Computed values

compound	symmetry	method	PDOS(EF) of zinc 3d orbitals per eV per atom of Zn	PDOS(EF) of nickel 3d orbitals per eV per atom of Ni	PDOS(EF) of oxygen 2p orbitals per eV per atom of O
orthorhombic Ni₄ZnO₆	Cmcm	r2SCAN+U	0.047	0.18	0.28